Calculations on Ag2CuVO4 (Cc) with DFT (r2SCAN) yield a magnetic moment per atom of 0.00 μB per atom.
Calculations on Fe<sub>3</sub>Ni<sub>12</sub>Rh (No. 123) with DFT (r2SCAN) yield a Drude plasma energy ħΩ_p of 5.62 eV, a Fermi velocity v<sub>F</sub> (rms) of 4.07 ×10⁵ m/s, a λ × ρ<sub>0</sub> of 9.16 ×10⁻¹⁶ Ω m², a lowest Drude plasma frequency of 5.36 eV, a maximum plasma frequency of 5.74 eV and a product of resistivity and electron mean free path along the most favourable axis of 8.31 ×10⁻¹⁶ Ω m².